Simulation summary

Calculations on AlMnPd6 [#123] with DFT-r2SCAN yield an elastic stiffness constant C11 of 204 GPa, an elastic stiffness constant C12 of 151 GPa, an elastic stiffness constant C13 of 156 GPa, an elastic stiffness constant C33 of 204 GPa, an elastic stiffness constant C44 of 84.4 GPa and an elastic stiffness constant C66 of 79.9 GPa.

Calculations on O4Sn2Zr [#12] with DFT-HSE06 yield a calculated smallest valence-to-conduction band separation at the same k-point of 2.71 eV and a calculated SOC-corrected band gap of 2.14 eV.